{"formula": "Sc₅Cu₅O₁₃", "sg": "P1", "xc": "r²SCAN shifted to the HSE06 gap", "calculated onset above band gap [eV]": 0.08, "onset of direct absorption at 10 per μm [eV]": 0.95, "direct absorption at 589 nm [per μm]": 15, "efficiency of an ideal solar cell 0.5 μm thick by direct absorption [%]": 25.2}
{"formula": "Ti₂Ca₃O₇", "sg": "I4/mmm", "case": "valence-band holes", "xc": "r²SCAN + spin-orbit coupling", "highest power factor over relaxation time (300 K) [×10¹⁰ W/(m K² s)]": 9.4, "highest power factor over relaxation time (600 K) [×10¹⁰ W/(m K² s)]": 24, "highest power factor over relaxation time (900 K) [×10¹⁰ W/(m K² s)]": 38}
{"formula": "MgSbS2Cl", "sg": "C2/m", "xc": "hybrid DFT (HSE06)", "calculated least direct gap [eV]": 2.85, "calculated band gap with spin-orbit coupling [eV]": 2.70, "calculated least direct gap with spin-orbit coupling [eV]": 2.79}
{"formula": "Al4AsSb3", "sg": "I-42m", "xc": "PET-OMat-S (machine-learned potential)", "lowest optical phonon at the zone centre (negative if imaginary) [cm⁻¹]": 69.79}
{"formula": "IrNiLaAs₂", "sg": "P4/nmm", "xc": "DFT (r2SCAN)", "calculated band gap with spin-orbit coupling [eV]": 0.00}
{"formula": "BaGeSiS₄", "sg": "P2₁/m", "xc": "r²SCAN+rVV10", "mean phonon frequency (Ba) [cm-1]": 81, "mean phonon frequency (Ge) [cm-1]": 146, "mean phonon frequency (Si) [cm-1]": 394, "mean phonon frequency (S) [cm-1]": 236}
{"formula": "OsTaP", "sg": "Pnma", "xc": "PET-MAD-S 1.6 (machine-learned potential)", "lowest optical phonon at the zone centre (negative if imaginary) [cm⁻¹]": 85.41}
{"formula": "Gd3NSe3", "sg": "Pnma", "xc": "hybrid DFT (HSE06)", "calculated least direct gap [eV]": 1.86}
{"formula": "mullite-type Fe₄Bi₂O₉", "case": "gap: own, wavelength: 413, thickness: 200", "xc": "r²SCAN+U", "calculated height of the onset of absorption above the band gap [eV]": 0.14, "calculated Kane energy of the transition across the least direct gap [eV]": 0.02, "refractive index at 413 nm": 2.93, "birefringence at 413 nm": 0.034}
{"formula": "gray tin (elemental tin)", "measured": "a = 6.46 Å (diamond, gray tin)", "xc": "DFT (r2SCAN)", "lattice constant a [Å]": 6.572}
{"formula": "InLa₉Ge₃S₂₁", "sg": "R3", "xc": "r²SCAN + spin-orbit coupling", "valence spin splitting [meV]": 0.00, "valence spin splitting coefficient α [eV Å]": 0.05, "conduction spin splitting [meV]": 2}
{"formula": "YOF", "sg": "R-3m", "case": "Zn migration by the interstitial mechanism, rhombohedral, charge +2", "xc": "hybrid DFT (HSE06)", "migration barrier (within the (0 0 1) plane) [eV]": 2.59}
{"formula": "Ni(ClO4)2", "sg": "R-3", "xc": "r²SCAN+rVV10", "field gradient Vzz (Ni) [×10²¹ V/m²]": -1.03, "field gradient's asymmetry (Ni)": 0.00, "quadrupole coupling size (Ni) [MHz]": 4.02, "highest NQR line (Ni) [MHz]": 2.01, "field gradient Vzz (Cl) [×10²¹ V/m²]": -3.40, "field gradient's asymmetry (Cl)": 0.00}
{"formula": "SnKF₅", "sg": "C2/c", "xc": "DFT (r2SCAN)", "mean Bader charge (K) [e]": 0.92, "mean Bader charge (Sn) [e]": 2.85, "mean Bader charge (F) [e]": -0.75}
{"formula": "AlGeSe₄", "sg": "I4̄2m", "case": "(110) facet", "xc": "r²SCAN+rVV10", "work function [eV]": 5.52}
{"formula": "FeMg₃₀CuO₃₂", "sg": "P4/mmm", "xc": "r²SCAN+U", "shear modulus [GPa]": 123, "Young's modulus [GPa]": 296, "Poisson ratio": 0.21, "density [g/cm³]": 3.78, "hydrostatic bulk modulus [GPa]": 167, "universal anisotropy index": 0.30}